hexagonal TiCs6S4 [#186] was studied in r²SCAN+rVV10, where its maximum sphere-projected spin moment equals 0.76 μB, its average spin splitting within 1 eV below the valence band maximum equals 0.004 eV and its mean spin splitting ⟨ΔE_s⟩ of the empty bands (lowest 1 eV) equals 0.018 eV. Within r²SCAN+U and HSE06, GdFe3(BO3)4 [R32] is found to have an elastic stiffness constant C11 of 338 GPa, an elastic stiffness constant C12 of 188 GPa, an elastic stiffness constant C13 of 111 GPa, an elastic stiffness constant C33 of 214 GPa, an elastic stiffness constant C44 of 50.5 GPa and an elastic stiffness constant C14 of 28.8 GPa. monoclinic USr2O5 [#14] was studied in r2SCAN, where its Bader volume averaged over Sr sites equals 17.4 Å3, its Bader volume averaged over U sites equals 14.4 Å3 and its Bader volume averaged over O sites equals 16.2 Å3. Within r²SCAN + SOC, tetragonal GaAgGeSe4 [#82] is found to have a thermoelectric power of the undoped crystal parallel to the a axis at 900 K of -602 uV/K and a Seebeck coefficient S_c of the undoped material at 900 K of -315 uV/K.